DFT results

tetragonal GaAlP2 in P-4m2 (under biaxial strain of +2.4% in the (110) plane) was studied in DFT-PBEsol (remark: doubtful), where its out-of-plane strain normal to (110) equals -2.384 %.